## Mo3Ru3Ga2 (R3m)
PET-MAD-S 1.6 (machine-learned potential) results
lowest optical phonon at the zone centre (negative if imaginary): 113.2 cm⁻¹

## AgTi3Se6 (P-31m)
DFT-r2SCAN results
formation energy: -1.1 eV per atom

## Cs3GdSb2O6 (P-3m1), at 600 K
DFT-r2SCAN results
cubic forces at classical thermal displacements percent of harmonic: 30
four phonon percent of heat carrying phonons scattering: 19
tunnelling percent of conductivity: 18

## BaCu2O3 (Cmmm)
DFT-PBEsol results
formation energy: -1.4 eV per atom